Co₂Na₇O₆ (No. 15) by HSEsol => calculated minimum direct band gap 2.29 eV
ZnPd₅Sb (No. 123) by r2SCAN => average interband contribution to Im(ε) in the 800–2500 nm range 31
MgZnO2 (P4/nmm), 2 + 2 superlattice by rigid-ion Morse (force field) => average volume per atom 9 Å3/atom
TlCaO₃ (No. 221) by HSE06 => calculated band gap 0.0 eV
AlFe₂VB₄ (No. 47) by r2SCAN => shear modulus 179 GPa, Young's modulus of elasticity 431 GPa, Poisson's ratio σ 0.20, density ρ 5.63 g/cc, incompressibility K 240 GPa, A_U 0.09
Cr₃V₂ (No. 139), +1% biaxial strain parallel to (110) by r2SCAN => average volume per atom 12 Å3/atom
Cu2MgTiS4 (I-42m), Mg on Cu's site by r²SCAN with HSE06 band edges (remark: further charges may be stable) => (1+/0) defect level above the top of the valence band 1.68 eV, donor ionization energy (1+/0) 0.27 eV
YGeF₇ (No. 4) by HSE06 => calculated minimum direct band gap 8.60 eV, calculated fundamental gap including spin–orbit effects 8.60 eV
MoWGaO₆ (No. 7) by r²SCAN+U and HSE06 (remark: signs depend on the cell's orientation) => d31 coefficient 0.3 pC/N, d32 coefficient 0.5 pC/N, d33 coefficient -0.6 pC/N, d35 coefficient -1.5 pC/N
Ag₀.₅Cu₀.₅GaO₂ (No. 166), disordered solid solution by r2SCAN => E_f -1.5 eV per atom
coesite (SiO₂) (No. 15), holes by HSE06+SOC => thermoelectric power at 600 K and a carrier density of 1e+18 cm⁻³ 773 μV K⁻¹, thermoelectric power at 600 K and a carrier density of 1e+19 cm⁻³ 575 μV K⁻¹, thermoelectric power at 600 K and a carrier density of 1e+20 cm⁻³ 378 μV K⁻¹, thermoelectric power at 600 K and a carrier density of 1e+21 cm⁻³ 191 μV K⁻¹
Rh2O3(II)-type Ga₂O₃ by r2SCAN => density ρ 6.63 g/cc, signed distance to the hull of all other phases (positive above) 77 meV/atom, cohesive energy (E_coh) 4.85 eV per atom; vs measured: Ga2O3 (C2/m): cohesive energy 4.94 eV per atom (heats of formation); Ga2O3 (α, R-3c): density 6.46 g/cm³
B2 AlNi by r2SCAN => phonon energy at which the cumulative resistivity at 77 K reaches 50% of its total 17 meV
GaCuTeSe (No. 9), T/K = 600 by r²SCAN+rVV10 => intragrain lattice thermal conductivity along a for a grain size of 100 nm 2.3 W/m·K, b-axis lattice thermal conductivity of a single 100 nm grain 2.2 W/m·K, κ_L along c in a single 100 nm grain 2.3 W/m·K
OsTi₄Hf (No. 12) by r2SCAN => orbital-resolved DOS at E_F for Hf 5d (eV⁻¹ per Hf atom) 0.47, orbital-resolved DOS at E_F for Ti 3d (eV⁻¹ per Ti atom) 0.83, orbital-resolved DOS at E_F for Os 5d (eV⁻¹ per Os atom) 0.12
PdCu₃(110) [Pm-3m] contact on LaAlO₃(11-20) [R-3c] by r²SCAN+rVV10 with HSE06 band edges (remark: this method failed a lab check: a barrier's change between two metals on one substrate) => φ_Bn 1.95 eV, φ_Bp 3.29 eV
Ni₃Sn₄(001) [C2/m] grown on MoO₃(100) [Pnma] by r²SCAN+rVV10 => shortest interatomic distance across the interface 1.86 Å, interface dipole potential -2.20 eV
Mo₃InLiO₈ (No. 156) by r²SCAN+U => electron DOS mass m_de 8.3 m_0, effective DOS N_c (T = 300 K) 6e+20 cm⁻³, E_CB2 − E_CB1 0.23 eV, hole mass 4.6 m_0, hole density-of-states effective mass 12 m_0, VB effective density of states at 300 K 1e+21 cm⁻³
Ga₅Ag₂Ca (No. 71) by r2SCAN => V_zz(Ca) 0.79 ×10²¹ V/m², calcium electric field gradient (EFG) asymmetry parameter 0.97, magnitude of the Ca quadrupole coupling constant 0.782 MHz, highest nuclear quadrupole resonance frequency of calcium 0.150 MHz, V_zz(Ag) 4.60 ×10²¹ V/m², silver electric field gradient (EFG) asymmetry parameter 0.12
GaIn₃P₃As (No. 160) by PBEsol => lowest Γ-point phonon frequency excluding acoustic modes (imaginary reported as negative) 38.81 cm-1
Na4AlSbO6 (C2) by HSE06 => calculated band gap 5.1 eV
amorphous Si85Al10Mg5 oxide by a learned potential => density ρ 2.258 g/cc, atom density 67.776 atoms/nm³, mean cation co-ordination number 4.035
BiGaAu₆ (No. 123) by r2SCAN => ρλ figure of merit along the worst transport axis 17.4 ×10⁻¹⁶ Ω m²
Ba3Ir(CN)3 (P63/m) by r2SCAN => E_above_hull 0.0 meV/atom, cohesive energy (E_coh) 5.83 eV per atom, density ρ 5.26 g/cc, formation enthalpy with spin-orbit coupling -0.783 eV per atom